Calculated properties

Calculations on ZrB12 [Fm-3m] (element: Zr) with a learned potential, harmonic, at constant volume, on a structure that the potential relaxed and DFT didn't yield a harmonic heat capacity at 298 K by a learned potential of 162 J/(mol K). Experimentally, it has a heat capacity of 116 J/(mol K) (UB12 type).
With a learned potential, harmonic, at constant volume, on a structure that the potential relaxed and DFT didn't, we obtain for Tl3CdBa [I4mm] (element: Ba) a harmonic heat capacity at 298 K by a learned potential of 123.5 J/(mol K).
With a learned potential, harmonic, at constant volume, on a structure that the potential relaxed and DFT didn't, we obtain for WVCsO6 [P1] a harmonic heat capacity at 298 K by a learned potential of 167.4 J/(mol K).
With a learned potential, harmonic, at constant volume, on a structure that the potential relaxed and DFT didn't, we obtain for RbMgF3 [Pm-3m] a harmonic heat capacity at 298 K by a learned potential of 108.0 J/(mol K).